Crystal & Symmetry & Theory & Result \\
\hline
PbSnSe2 & P4/nmm & PBEsol & unit cell volume 218.2 Å³; number of formula units Z 2; volume per atom 27.27 Å³ \\
Sc$_{2}$GaP & Cmcm & r2SCAN & unit cell volume 311.4 Å³; number of formula units Z 4 \\